## hexagonal KU3O9 (potassium uranium oxide) (P6/mmm)
DFT-r2SCAN results
cell volume (13 atoms): 233.3 Å³

## rhombohedral SnLi2S2Cl2 (R-3m)
DFT-r2SCAN results
unit-cell volume (hexagonal axes): 462.8 Å³
number of atoms in the cell: 21
volume per atom: 22.04 Å³